Calculations on BaAgScSe₃ (Cmcm) with r2SCAN+rVV10 yield a root-mean-square displacement of scandium atoms along a at 298 K of 0.101 Å, a r.m.s. amplitude of vibration of scandium parallel to the b axis at 298 K of 0.108 Å, a Sc c-axis RMS displacement at 298 K of 0.099 Å, a root-mean-square displacement of selenium atoms along a at 298 K of 0.100 Å, a r.m.s. amplitude of vibration of selenium parallel to the b axis at 298 K of 0.101 Å and a Se c-axis RMS displacement at 298 K of 0.097 Å.